DFT results

When InHg2AgSe3S in Cm is calculated with hybrid DFT (HSE06), the mixing energy relative to AgHg2InS4 and AgHg2InSe4 in the I-42m structure is 1.826 meV atom⁻¹.